Calculated properties

According to r2SCAN, PtGeSb (P2_1/c, monoclinic) has a Pt 5d projected DOS at the Fermi level (states/eV per Pt atom) of 0.010, a Ge 4s projected DOS at the Fermi level (states/eV per Ge atom) of 0.004, a Ge 4p projected DOS at the Fermi level (states/eV per Ge atom) of 0.017, a Sb 5s projected DOS at the Fermi level (states/eV per Sb atom) of 0.004 and a Sb 5p projected DOS at the Fermi level (states/eV per Sb atom) of 0.019.
At the r2SCAN level, Mg4Pt2Cu (R-3m) shows a Pt 5d projected DOS at the Fermi level (states/eV per Pt atom) of 0.15 and a Cu 3d projected DOS at the Fermi level (states/eV per Cu atom) of 0.050.